Calculated properties

r²SCAN shifted to the HSE06 gap gives AlAuHoLi (F-43m, No. 216) (remark: 4f levels left out) a RI (long-wavelength limit) of 4.39, an optical dielectric constant of 19.3, a n(589 nm) of 4.13, a photon energy at which the direct absorption coefficient reaches 1 μm⁻¹ of 1.46 eV, a calculated onset–gap separation (E_onset − E_gap) of 0.99 eV and a photon energy at which the direct absorption coefficient reaches 10 μm⁻¹ of 1.50 eV.

r²SCAN shifted to the HSE06 gap predicts that Ga₂S₅Sn₂ (Pna2₁, No. 33) has a RI (long-wavelength limit) of 2.71, an optical dielectric constant of 7.35, a n(589 nm) of 3.05, a birefringence Δn at long wavelengths of 0.145, a Δn(589 nm) of 0.311 and a photon energy at which the direct absorption coefficient reaches 1 μm⁻¹ of 2.42 eV.

r²SCAN shifted to the HSE06 gap with spin–orbit coupling gives Fr3IF2 (Immm) a RI (long-wavelength limit) of 1.68, an optical dielectric constant of 2.83, a n(589 nm) of 1.71, a birefringence Δn at long wavelengths of 0.018, a Δn(589 nm) of 0.021 and an Abbe coefficient of 33.

r²SCAN+rVV10 shifted to the HSE06 gap predicts that C13H8ClCuN5O (P21/m) has a RI (long-wavelength limit) of 1.85, an optical dielectric constant of 3.43, a n(589 nm) of 1.90, a birefringence Δn at long wavelengths of 0.492, a Δn(589 nm) of 0.538 and an Abbe coefficient of 25.

r²SCAN shifted to the HSE06 gap gives CoH₆NaZn (P312, No. 149) a RI (long-wavelength limit) of 1.91, an optical dielectric constant of 3.67, a n(589 nm) of 1.96, a birefringence Δn at long wavelengths of 0.222, a Δn(589 nm) of 0.250 and an Abbe coefficient of 27.

r²SCAN+U shifted to the HSE06 gap predicts that MgCoF4 (I41md) has a RI (long-wavelength limit) of 1.46, an optical dielectric constant of 2.13, a n(589 nm) of 1.47, a birefringence Δn at long wavelengths of 0.018, a Δn(589 nm) of 0.018 and an Abbe coefficient of 87.

r²SCAN shifted to the HSE06 gap gives Mn₂Na₂Se₆Ti (C2/m, No. 12) a RI (long-wavelength limit) of 3.67, an optical dielectric constant of 13.5, a n(589 nm) of 2.86, a birefringence Δn at long wavelengths of 1.554, a Δn(589 nm) of 0.848 and a photon energy at which the direct absorption coefficient reaches 1 μm⁻¹ of 0.78 eV.

r²SCAN+rVV10 shifted to the HSE06 gap predicts that MgCrO4·11H2O (P-1) has a RI (long-wavelength limit) of 1.56, an optical dielectric constant of 2.43, a n(589 nm) of 1.59, a birefringence Δn at long wavelengths of 0.024, a Δn(589 nm) of 0.023 and an Abbe coefficient of 27.

r²SCAN shifted to the HSE06 gap predicts that KBaYSi2O7 (P21/c) has a RI (long-wavelength limit) of 1.69, an optical dielectric constant of 2.85, a n(589 nm) of 1.70, a birefringence Δn at long wavelengths of 0.024, a Δn(589 nm) of 0.026 and an Abbe coefficient of 61.

r²SCAN+U shifted to the HSE06 gap predicts that Hg₂Mn₃O₈ (C2/m, No. 12) has a RI (long-wavelength limit) of 2.50, an optical dielectric constant of 6.27, a n(589 nm) of 2.68, a birefringence Δn at long wavelengths of 0.093, a Δn(589 nm) of 0.140 and an Abbe coefficient of 10.

r²SCAN+rVV10 shifted to the HSE06 gap gives AlITe (C2/m, No. 12) a RI (long-wavelength limit) of 2.31, an optical dielectric constant of 5.34, a n(589 nm) of 2.45, a birefringence Δn at long wavelengths of 0.108, a Δn(589 nm) of 0.133 and a photon energy at which the direct absorption coefficient reaches 1 μm⁻¹ of 2.78 eV.

r²SCAN+rVV10 shifted to the HSE06 gap predicts that Br₇Mg₂Tl₃ (Cmmm, No. 65) has a RI (long-wavelength limit) of 2.04, an optical dielectric constant of 4.18, a n(589 nm) of 2.11, a birefringence Δn at long wavelengths of 0.031, a Δn(589 nm) of 0.038 and an Abbe coefficient of 21.

r²SCAN+rVV10 shifted to the HSE06 gap predicts that orthorhombic BiSbSe₃ (Pnma, No. 62) has a RI (long-wavelength limit) of 3.90, an optical dielectric constant of 15.2, a n(589 nm) of 5.13, a birefringence Δn at long wavelengths of 0.562, a Δn(589 nm) of 1.488 and a photon energy at which the direct absorption coefficient reaches 1 μm⁻¹ of 1.44 eV.

r²SCAN+U shifted to the HSE06 gap gives La₃O₆Ti (Cmc2₁, No. 36) a RI (long-wavelength limit) of 2.06, an optical dielectric constant of 4.23, a n(589 nm) of 2.09, a birefringence Δn at long wavelengths of 0.058, a Δn(589 nm) of 0.116 and a photon energy at which the direct absorption coefficient reaches 1 μm⁻¹ of 1.89 eV.

r²SCAN+rVV10 shifted to the HSE06 gap gives Dy2Te5O13 (P-1) a RI (long-wavelength limit) of 2.08, an optical dielectric constant of 4.33, a n(589 nm) of 2.14, a birefringence Δn at long wavelengths of 0.064, a Δn(589 nm) of 0.073 and an Abbe coefficient of 25.

r²SCAN+U shifted to the HSE06 gap gives Cl₉Cr₂LiTl₃ (P-3m1, No. 164) a RI (long-wavelength limit) of 2.73, an optical dielectric constant of 7.45, a n(589 nm) of 1.82, a birefringence Δn at long wavelengths of 1.312, a Δn(589 nm) of 0.877 and a photon energy at which the direct absorption coefficient reaches 1 μm⁻¹ of 0.58 eV.

r²SCAN shifted to the HSE06 gap predicts that Lu4Hf3O12 (P-1) has a RI (long-wavelength limit) of 1.99, an optical dielectric constant of 3.98, a n(589 nm) of 2.02, a birefringence Δn at long wavelengths of 0.032, a Δn(589 nm) of 0.034 and an Abbe coefficient of 51.

r²SCAN+rVV10 shifted to the HSE06 gap predicts that Cl₆CsLiOs (P312, No. 149) has a RI (long-wavelength limit) of 1.85, an optical dielectric constant of 3.44, a n(589 nm) of 1.74, a birefringence Δn at long wavelengths of 0.065, a Δn(589 nm) of 0.177 and a photon energy at which the direct absorption coefficient reaches 1 μm⁻¹ of 1.60 eV.

r²SCAN shifted to the HSE06 gap gives BaF₆Mg (C2/m, No. 12) a RI (long-wavelength limit) of 1.68, an optical dielectric constant of 2.83, a n(589 nm) of 1.80, a birefringence Δn at long wavelengths of 0.644, a Δn(589 nm) of 0.887 and a photon energy at which the direct absorption coefficient reaches 1 μm⁻¹ of 3.16 eV.

r²SCAN shifted to the HSE06 gap with spin–orbit coupling gives Na₂Se₄U (Cmmm, No. 65) a RI (long-wavelength limit) of 2.54, an optical dielectric constant of 6.45, a n(589 nm) of 2.95, a birefringence Δn at long wavelengths of 0.564, a Δn(589 nm) of 0.998 and a photon energy at which the direct absorption coefficient reaches 1 μm⁻¹ of 1.33 eV.

r²SCAN shifted to the HSE06 gap predicts that AuBiO₂ (R-3m, No. 166) has a RI (long-wavelength limit) of 2.42, an optical dielectric constant of 5.86, a n(589 nm) of 2.56, a birefringence Δn at long wavelengths of 0.148, a Δn(589 nm) of 0.215 and a photon energy at which the direct absorption coefficient reaches 1 μm⁻¹ of 3.08 eV.

r²SCAN shifted to the HSE06 gap predicts that B₃LaO₆ (P2₁/c, No. 14) has a RI (long-wavelength limit) of 1.79, an optical dielectric constant of 3.19, a n(589 nm) of 1.80, a birefringence Δn at long wavelengths of 0.029, a Δn(589 nm) of 0.030 and an Abbe coefficient of 78. In the lab, B3LaO6 (monoclinic, C2/c) shows a refractive index of 1.662 (single crystal, at 589 nm, least principal value).

r²SCAN+rVV10 shifted to the HSE06 gap gives Ba(NH3)2Se2 (P-1) a RI (long-wavelength limit) of 1.99, an optical dielectric constant of 3.95, a n(589 nm) of 2.06, a birefringence Δn at long wavelengths of 0.211, a Δn(589 nm) of 0.237 and a photon energy at which the direct absorption coefficient reaches 1 μm⁻¹ of 2.79 eV.

r²SCAN shifted to the HSE06 gap gives F₇PaTl₃ (Cm, No. 8) a RI (long-wavelength limit) of 1.74, an optical dielectric constant of 3.03, a n(589 nm) of 1.82, a birefringence Δn at long wavelengths of 0.058, a Δn(589 nm) of 0.118 and a photon energy at which the direct absorption coefficient reaches 1 μm⁻¹ of 2.05 eV.